formula, space group, theory, non-polar reference's energy above the crystal [meV/atom]
Ag2SiSe3, #36, r²SCAN+rVV10, 137